First-principles data

## Cd3TeO6 in P21/c
HSE06 hybrid DFT results
calculated VBM–CBM gap: 2.38 eV

## XeIF7(001) covered by Zr3GeO8(001)
r2SCAN+rVV10 results
interfacial work of separation: 0.17 J/m^2
minimum atom–atom distance between film and substrate: 2.50 Å
interface dipole: 0.67 eV

## CaTiO3/LaAlO3 heterostructure, pseudomorphic on LSAT(001)
a dielectric-dependent hybrid + spin-orbit coupling results
remark: this method failed a lab check: barrier for electrons
electron barrier from CaTiO3 into LaAlO3: 1.472 eV

## Mg2InPN4 in I-42m
r2SCAN+rVV10 results
formation energy: -0.87 eV/atom